Calculated properties

Within r²SCAN, BaRu2Ga2B (P4/mmm, No. 123) is found to have an interband contribution to ε_2 at 3 eV of 11 and an interband contribution to ε_2 at 5 eV of 6.8.
Within r2SCAN+rVV10, Sr6Au2Ga (Fmmm, No. 69) is found to have an interband contribution to ε_2 at 3 eV of 3.0 and an interband contribution to ε_2 at 5 eV of 3.7.
Within r2SCAN+rVV10, CaNbRh (P4/nmm, No. 129) is found to have an interband contribution to ε_2 at 0.5 eV of 52, an interband contribution to ε_2 at 0.75 eV of 60, an interband contribution to ε_2 at 1 eV of 29, an interband contribution to ε_2 at 1.25 eV of 28, an interband contribution to ε_2 at 1.5 eV of 26 and an interband contribution to ε_2 at 2 eV of 28.
NbMnCoPt (Pmmm, No. 47) was studied in r²SCAN, where its interband contribution to ε_2 at 0.5 eV equals 24, its interband contribution to ε_2 at 0.75 eV equals 19, its interband contribution to ε_2 at 1 eV equals 20, its interband contribution to ε_2 at 1.25 eV equals 26, its interband contribution to ε_2 at 1.5 eV equals 35 and its interband contribution to ε_2 at 2 eV equals 41.
CaSc3Fe (Pm-3m, No. 221) was studied in r²SCAN, where its interband contribution to ε_2 at 0.5 eV equals 37, its interband contribution to ε_2 at 0.75 eV equals 31, its interband contribution to ε_2 at 1 eV equals 23, its interband contribution to ε_2 at 1.25 eV equals 20, its interband contribution to ε_2 at 1.5 eV equals 17 and its interband contribution to ε_2 at 2 eV equals 20.
Within r²SCAN, Fe5Pt4 (I4/mmm) is found to have an interband contribution to ε_2 at 3 eV of 15 and an interband contribution to ε_2 at 5 eV of 6.9.
Hf2Ga2Al (Fdd2, No. 43) was studied in r²SCAN, where its interband contribution to ε_2 at 0.5 eV equals 51, its interband contribution to ε_2 at 0.75 eV equals 32, its interband contribution to ε_2 at 1 eV equals 30, its interband contribution to ε_2 at 1.25 eV equals 20, its interband contribution to ε_2 at 1.5 eV equals 24 and its interband contribution to ε_2 at 2 eV equals 20.
In4As3Te (I-42m, No. 121) was studied in r2SCAN+rVV10, where its interband contribution to ε_2 at 3 eV equals 9.6 and its interband contribution to ε_2 at 5 eV equals 7.9.
Within r²SCAN, Nb3PSe3 (P63/m) is found to have an interband contribution to ε_2 at 3 eV of 7.4 and an interband contribution to ε_2 at 5 eV of 8.6.
Ca4ZrNb3N8 (R-3m) was studied in r²SCAN, where its interband contribution to ε_2 at 3 eV equals 7.9 and its interband contribution to ε_2 at 5 eV equals 4.1.
Within r²SCAN, Sr2Au4InGe3 (P-4m2, No. 115) is found to have an interband contribution to ε_2 at 0.5 eV of 64, an interband contribution to ε_2 at 0.75 eV of 40, an interband contribution to ε_2 at 1 eV of 21, an interband contribution to ε_2 at 1.25 eV of 17, an interband contribution to ε_2 at 1.5 eV of 18 and an interband contribution to ε_2 at 2 eV of 12.
La2MgIn8 (P4/mmm, No. 123) was studied in r²SCAN, where its interband contribution to ε_2 at 3 eV equals 8.6 and its interband contribution to ε_2 at 5 eV equals 6.1.